DFT results

At the WC level, FePb (P6/mmm, #191) shows an electronic DOS in a window of about ±0.4 eV centered on the Fermi energy of 0.831 states/eV per atom, a spin polarisation near the Fermi level of -26.10 % and a largest local magnetic moment (spin contribution) of 2.240 μB.

At the DFT-r2SCAN level, Mg3Zn4S5Se2 (R3m) shows an a-axis lattice constant of 3.937 Å and a lattice constant c of 68.17 Å.

At the DFT-PBEsol level, SrGeO2 (P21/m) shows a bulk modulus B_0 of 76 GPa.

According to DFT-r2SCAN, Sc4Pt2Zn5 (P2/m) has an elastic stiffness constant C46 of -5.6 GPa.

According to DFT-r2SCAN, Y₂Au₄Zn (C2/m, #12) has a spectral width of the hyperbolic regime of 0.00 eV and a mean imaginary part of the interband dielectric function from 800 to 2500 nm of 28.

At the DFT-PBEsol level, a two-dimensional crystal of FePd₂O₆ (remark: doubtful) shows an electron work function of 6.81 eV.

According to rev-vdW-DF2, hexagonal Ge₂Bi₂Te₅ has an electron band mass of 0.13 m_e.

According to r²SCAN+rVV10, In₂Se₃ (C2/m, #12) (at T = 300 K) has a phonon frequency below which 50% of the heat is carried of 31 cm^-1 and a phonon frequency below which 90% of the heat is carried of 126 cm^-1.

According to r²SCAN with HSE06 band edges, Bi on Ga's site in wurtzite GaN (P63mc) (in the growth that favours it most) (remark: further charges may be stable) has a midgap formation energy of 4.51 eV.

According to PET-OMat-S (machine-learned potential), NbRh (P4/mmm, #123) (remark: without LO-TO splitting) has an ω_max(Γ) of 207 cm^-1.

At the DFT-r2SCAN level, Fe₆Ga (R-3m, #166) shows a reflectivity at 450 nm of 49 %, a reflectivity at 550 nm of 53 %, a reflectivity at 633 nm of 56 % and a reflectivity at 650 nm of 56 %.

According to Boltzmann equation in r²SCAN, calcite-type AlBO₃ (R-3c, #167) (temperature: 300) has an isotropic average of the lattice thermal conductivity tensor at 300 K (Boltzmann transport, r2SCAN meta-GGA) of 44.30 W m-1 K-1, a smallest principal value of the lattice thermal conductivity tensor at 300 K calculated with the r²SCAN functional of 42.5 W m-1 K-1, a κ_L,max/κ_L,min at 300 K (r2SCAN, BTE) of 1.06, a r2SCAN Boltzmann-equation mean phonon linewidth relative to frequency at 300 K of 0.55 % and a coherence fraction κ_C/(κ_P + κ_C) at 300 K from r2SCAN BTE calculations of 1.04 %.

At the DFT-r2SCAN level, the (10-10) face of SmAgSi (P-62m, #189) (top layer half a plane of Ag, then Si and, on the other side, top layer half a plane of Ag, then SmAgSi) shows a mean surface energy γ of 1.43 J/m2 and an average isotropic surface stress (positive = tensile) of 0.6 N/m.

According to r²SCAN+rVV10, C₆H₁₅NO₈ (P2₁, #4) has a ΔH_f of -0.72 eV per atom.

According to DFT-r2SCAN, Rb₂YOsO₆ (Fm-3m, #225) has an interband contribution to ε_2 at 3 eV of 12 and an interband contribution to ε_2 at 5 eV of 0.48.

At the DFT-r2SCAN level, BaCuAuSn₂ (I-4m2, #119) shows an interband contribution to ε_2 at 3 eV of 13 and an interband contribution to ε_2 at 5 eV of 5.8.

According to r²SCAN with HSE06 band edges, C on O's site in ceria (CeO2) (Fm-3m) (in the growth that favours it most) (remark: further charges may be stable) has an energy of formation for net charge -1 with the electron chemical potential at the VBM of 7.71 eV and an energy of formation for net charge -2 with the electron chemical potential at the VBM of 10.23 eV.

According to r²SCAN with HSE06 band edges, a Pt₃Pb electrode on amorphous alumina (remark: a learned potential made the glass; doubtful) has a Φ_Bp of 3.655 eV.

According to r²SCAN+rVV10, Ca₃Pb₅Br₁₆ (Cm, #8) has a minimum Ca–Br interatomic distance of 2.88 Å and a minimum Pb–Br interatomic distance of 2.99 Å.

According to DD-RSH-CAM, the N_O defect in K₅AgO₂S (P4/mmm, #123) has a transition level ε(+/0) measured from the VBM of 2.26 eV, a transition level ε(+/0) measured down from the CBM of 2.43 eV, a transition level ε(0/-) measured from the VBM of 4.29 eV and a transition level ε(0/-) measured down from the CBM of 0.41 eV.

According to GAM, Ti₅Si (Cmmm, #65) has an electronic DOS in a window of about ±0.2 eV centered on the Fermi energy of 1.446 states/eV per atom.

According to r²SCAN+rVV10, amorphous Si51B36Al13 oxide (remark: a learned potential made the glass; the cells have voids; this method failed its lab check; its conductivities tend to be low) has a κ_AF at 600 K of 1.02 W m-1 K-1.

At the DFT-r2SCAN level, Rh₂VAl (I4/mmm, #139) shows an ε_1 at 633 nm of 12 and an imaginary part of the dielectric function at 633 nm of 29.

According to DFT-r2SCAN, shandite-type Ni3Pb2Se2 (R-3m) has an abs. cross section per particle volume (small sphere in water, 400–700 nm) of 14 μm²/μm³ and an abs. cross section per particle volume (small sphere in water, 700–1350 nm) of 5.8 μm²/μm³.

At the PET-OMat-S (machine-learned potential) level, NaCuS (P6₃/mmc, #194) shows a frequency of the lowest Γ-point optical mode (negative values denote imaginary frequencies) of 58.62 cm^-1.

At the r²SCAN+rVV10 level, a film of HfRu (110) [Pm-3m] on boron carbide (010) [Cm] (remark: this method failed a lab check: work of separation) shows a work of separation W_sep of 4.19 J/m2.

According to DFT-r2SCAN, the (010) face of beta-GaO(OH) has a VBM depth below vacuum of 5.52 eV.

According to HSE06+SOC, holes in Ca₂BiO₂(AsO₄) (Cmc2₁, #36) (remark: The holes are so heavy that they may hop rather than move in bands, which the calculation assumes) has a Seebeck coefficient (1e+18 cm⁻³ doping, 300 K) of 738 uV/K, a Seebeck coefficient (1e+19 cm⁻³ doping, 300 K) of 540 uV/K, a Seebeck coefficient (1e+20 cm⁻³ doping, 300 K) of 342 uV/K and a Seebeck coefficient (1e+21 cm⁻³ doping, 300 K) of 154 uV/K.

According to r²SCAN with hybrid band edges, an amorphous Hf₀.₉B₀.₁O₁.₉₅/gallium nitride gate stack (remark: a learned potential made the glass; this method failed a lab check: barrier for electrons) has a CBO (Hf₀.₉B₀.₁O₁.₉₅ relative to GaN) of 2.176 eV.

At the HSE06+SOC level, the Al₀.₉₃₇₅Ga₀.₀₆₂₅Sb/gallium antimonide interface, strained to GaSb (001) shows a conduction-band offset (GaSb minus Al₀.₉₃₇₅Ga₀.₀₆₂₅Sb) of -0.418 eV, a valence-band offset (Al₀.₉₃₇₅Ga₀.₀₆₂₅Sb minus GaSb) of -0.417 eV, a calculated band gap E_g of Al₀.₉₃₇₅Ga₀.₀₆₂₅Sb of 1.423 eV and a calculated band gap E_g of GaSb of 0.589 eV.

According to DFT-r2SCAN, Y₃Ir₇Ga₂ (R-3m, #166) has an elastic stiffness constant C11 of 346 GPa, an elastic stiffness constant C12 of 133 GPa, an elastic stiffness constant C13 of 134 GPa, an elastic stiffness constant C33 of 365 GPa, an elastic stiffness constant C44 of 70.0 GPa and an elastic stiffness constant C14 of 10.5 GPa.

According to MACE-MPA-0 (machine-learned potential), Sc₃HfCo₄ (Pmmm, #47) (biaxial ε_∥ = +1.5%, (001) plane) has an E_strained − E_unstrained of 4.519 meV/atom and an average in-plane stress (tensile positive) of 3.072 GPa.